First-principles data

According to r²SCAN+SOC, cesium hexachloroplumbate(IV) in Fm-3m has an intrinsic Seebeck coefficient at 900 K with DOS scattering of -872 μV/K.
According to r²SCAN+SOC, CuGeIrS<sub>4</sub> in Imma (remark: The undoped crystal's own electrons and holes change the coefficient by 10 μV/K or more up to 10¹⁹ per cm³ at 900 K, and the second set's often at heavier doping and lower temperature too. Those values, of which some even have their sign reversed, hang on the gap, and on giving electrons and holes the same relaxation time. r2SCAN usually makes a gap too narrow. HSE06 gives these bands a gap of 1.37 eV) has an intrinsic Seebeck coefficient at 600 K with DOS scattering of -595 μV/K and an intrinsic Seebeck coefficient at 900 K with DOS scattering of -426 μV/K.
At the HSE06+SOC level, rucklidgeite (PbBi<sub>2</sub>Te<sub>4</sub>) shows an intrinsic Seebeck coefficient at 300 K with DOS scattering of -206 μV/K, an intrinsic Seebeck coefficient at 600 K with DOS scattering of -110 μV/K and an intrinsic Seebeck coefficient at 900 K with DOS scattering of -78 μV/K.
According to r²SCAN+SOC, Ag<sub>2</sub>Ti<sub>4</sub>O<sub>9</sub> in C2/m has an intrinsic Seebeck coefficient at 900 K with DOS scattering of -283 μV/K.
According to HSE06+SOC, Cd2Sn2AsP3 in C2 has an intrinsic Seebeck coefficient at 600 K with DOS scattering of -830 μV/K and an intrinsic Seebeck coefficient at 900 K with DOS scattering of -545 μV/K.
According to r²SCAN+SOC, ZnSn<sub>2</sub>O<sub>5</sub> in Cmcm has an intrinsic Seebeck coefficient at 900 K with DOS scattering of -872 μV/K.
At the HSE06+SOC level, ordered Mg<sub>0.5</sub>Hg<sub>0.5</sub>Te in I-42d shows an intrinsic Seebeck coefficient at 900 K with DOS scattering of -756 μV/K.
According to r²SCAN+SOC, AgHgSBr in Pmma has an intrinsic Seebeck coefficient at 900 K with DOS scattering of -891 μV/K.
According to r²SCAN+SOC, Ag<sub>2</sub>InGaO<sub>4</sub> in P-3m1 (remark: The undoped crystal's own electrons and holes change the coefficient by 10 μV/K or more up to 10¹⁸ per cm³ at 600 K and up to 10¹⁹ at 900 K, and the second set's often at heavier doping and lower temperature too. Those values, of which some even have their sign reversed, hang on the gap, and on giving electrons and holes the same relaxation time. r2SCAN usually makes a gap too narrow. HSE06 gives these bands a gap of 1.74 eV) has an intrinsic Seebeck coefficient at 600 K with DOS scattering of -649 μV/K and an intrinsic Seebeck coefficient at 900 K with DOS scattering of -425 μV/K.
At the r²SCAN+SOC level, CdGa2SnAs4 in I-42m (remark: The undoped crystal's own electrons and holes change the coefficient by 10 μV/K or more up to 10¹⁹ per cm³ at 600 K and up to 10¹⁹ at 900 K, and the second set's often at heavier doping and lower temperature too. Those values, of which some even have their sign reversed, hang on the gap, and on giving electrons and holes the same relaxation time. r2SCAN usually makes a gap too narrow. HSE06 gives these bands a gap of 0.57 eV) shows an intrinsic Seebeck coefficient at 300 K with DOS scattering of -308 μV/K, an intrinsic Seebeck coefficient at 600 K with DOS scattering of -139 μV/K and an intrinsic Seebeck coefficient at 900 K with DOS scattering of -92 μV/K.
At the r²SCAN+SOC level, TlBa<sub>2</sub>SbO<sub>6</sub> in Fm-3m (remark: The undoped crystal's own electrons and holes change the coefficient by 10 μV/K or more up to 10¹⁹ per cm³ at 300 K, up to 10²⁰ at 600 K and up to 10²¹ at 900 K, and the second set's often at heavier doping and lower temperature too. Those values, of which some even have their sign reversed, hang on the gap, and on giving electrons and holes the same relaxation time. r2SCAN usually makes a gap too narrow. HSE06 gives these bands a gap of 1.10 eV) shows an intrinsic Seebeck coefficient at 300 K with DOS scattering of -282 μV/K, an intrinsic Seebeck coefficient at 600 K with DOS scattering of -126 μV/K and an intrinsic Seebeck coefficient at 900 K with DOS scattering of -88 μV/K.
At the r²SCAN+SOC level, InSbSe<sub>3</sub> in Cmc2<sub>1</sub> (remark: The undoped crystal's own electrons and holes change the coefficient by 10 μV/K or more up to 10¹⁸ per cm³ at 600 K and up to 10¹⁹ at 900 K, and the second set's often at heavier doping and lower temperature too. Those values, of which some even have their sign reversed, hang on the gap, and on giving electrons and holes the same relaxation time. r2SCAN usually makes a gap too narrow. HSE06 gives these bands a gap of 0.58 eV) shows an intrinsic Seebeck coefficient at 300 K with DOS scattering of -431 μV/K, an intrinsic Seebeck coefficient at 600 K with DOS scattering of -250 μV/K and an intrinsic Seebeck coefficient at 900 K with DOS scattering of -184 μV/K.
According to r²SCAN+SOC, sulvanite Cu3NbSe4 in P-43m has an intrinsic Seebeck coefficient at 900 K with DOS scattering of 205 μV/K.
At the HSE06 level, HoCuGe in P6<sub>3</sub>/mmc shows an intrinsic Seebeck coefficient at 300 K with DOS scattering of 14 μV/K, an intrinsic Seebeck coefficient at 600 K with DOS scattering of 23 μV/K and an intrinsic Seebeck coefficient at 900 K with DOS scattering of 29 μV/K.
At the HSE06+SOC level, HgCdSe2 in Pmn21 shows an intrinsic Seebeck coefficient at 300 K with DOS scattering of -926 μV/K, an intrinsic Seebeck coefficient at 600 K with DOS scattering of -447 μV/K and an intrinsic Seebeck coefficient at 900 K with DOS scattering of -288 μV/K.
According to r²SCAN+SOC, ordered Ga<sub>0.5</sub>Al<sub>0.5</sub>Sb in R3m (remark: The undoped crystal's own electrons and holes change the coefficient by 10 μV/K or more up to 10¹⁸ per cm³ at 600 K and up to 10¹⁹ at 900 K, and the second set's often at heavier doping and lower temperature too. Those values hang on the gap, and on giving electrons and holes the same relaxation time. r2SCAN usually makes a gap too narrow. HSE06 gives these bands a gap of 0.81 eV) has an intrinsic Seebeck coefficient at 300 K with DOS scattering of -848 μV/K, an intrinsic Seebeck coefficient at 600 K with DOS scattering of -422 μV/K and an intrinsic Seebeck coefficient at 900 K with DOS scattering of -282 μV/K.